Computed values

- In3AlO [Pm-3m]: DFT-PBEsol conventional cell volume (Z = 1) 104.8 Å³
- Ti12ZnSn3 [Im-3m]: DFT (r2SCAN) unit cell volume 558.2 Å³, number of atoms in the cell 32
- AlIn2As3 [Cmc21]: PET-OMat-S (machine-learned potential) cell volume (24 atoms) 656.6 Å³
- ErFeO3 [Pnma]: PBE0 cell volume V 220.2 Å³, number of formula units Z 4
- BaAu2AlGa [Pmm2]: DFT-PBEsol unit cell volume 220.4 Å³, number of formula units Z 2
- SrInO2(NO2) [P4bm]: DFT (r2SCAN) unit cell volume (Z = 2) 204.0 Å³
- BaFe2TiO6 [P4/mmm]: rigid-ion Morse (force field) volume of the unit cell 117.8 Å³, number of formula units Z 1
- barium aluminum sulfide (BaAl2S4) [Cccm]: vdW-DF2 unit cell volume 769.2 Å³, number of atoms in the cell 28
- indium orthoniobate (InNbO4) [Cmmm]: DFT (r2SCAN) unit cell volume 148.3 Å³, number of atoms in the cell 12, volume per atom 12.36 Å³
- Zr5Ge2 [C2/c]: DFT (r2SCAN) cell volume V (28 atoms) 590.8 Å³
- L12 ZrRh3: HSEsol unit cell volume (Z = 1) 58.40 Å³
- α′-Ag3In [Pm-3m]: SevenNet-0 (machine-learned potential) unit cell volume (4 atoms) 76.13 Å³, volume per atom 19.03 Å³
- ullmannite-type PdSbSe: DFT (LDA) volume of the conventional unit cell (Z = 4) 245.8 Å³
- yttrium monocarbide (YC) [F-43m]: r2SCAN+SOC cell volume V 161.8 Å³, number of formula units Z 4, volume per atom 20.22 Å³
- Ge5C3 [P-43m]: PET-MAD-S 1.6 (machine-learned potential) unit-cell volume 114.8 Å³, number of atoms in the cell 8
- Mg2ZnO3 [Cmcm]: DFT (r2SCAN) unit cell volume (Z = 4) 226.1 Å³
- AlPt5P [P4/mmm]: DFT-PBEsol unit cell volume (7 atoms) 103.4 Å³, volume per atom 14.77 Å³
- lanthanum monosilicide (LaSi) [Cmcm]: rMS-RPBEl unit-cell volume (Z = 8) 408.9 Å³
- Fe2Pt3Pd2 [C2/m]: DFT (r2SCAN) conventional cell volume (Z = 2) 202.7 Å³
- ZrO2 [C2/m]: rigid-ion Morse (force field) unit cell volume 361.5 Å³, number of formula units Z 8, volume per atom 15.06 Å³
- Na2CuIr2S5 [R3m]: DFT (r2SCAN) cell volume (hexagonal axes) 543.0 Å³, number of formula units Z 3, volume per atom 18.10 Å³
- LuV2O6 [P-1]: r2SCAN+U unit cell volume (Z = 2) 210.4 Å³
- Hf3Zr3N6SO2 [Cm]: DFT-PBEsol unit cell volume 373.7 Å³, number of atoms in the cell 30
- aluminum(III) oxide (Al2O3) [Pnma]: DFT-PBEsol (remark: doubtful: a label or description may not fit the structure that was computed) unit cell volume (20 atoms) 217.1 Å³
- copper(II) tantalate (CuTa2O6) [Imm2]: SevenNet-l3i5+D3(BJ) (machine-learned potential) conventional cell volume (Z = 2) 220.5 Å³, volume per atom 12.25 Å³
- Ti6AlSiC4 [P-6m2]: DFT (r2SCAN) volume of the unit cell 148.0 Å³, number of formula units Z 1, volume per atom 12.33 Å³
- Y2Ir2In [Immm]: DFT (r2SCAN) unit cell volume 214.8 Å³, number of formula units Z 2
- LaLuO3 [Pnma]: DFT (r2SCAN) cell volume 292.6 Å³, number of atoms in the cell 20
- Heusler Ru2MnGa: HSE06+D3 unit cell volume 206.2 Å³, number of formula units Z 4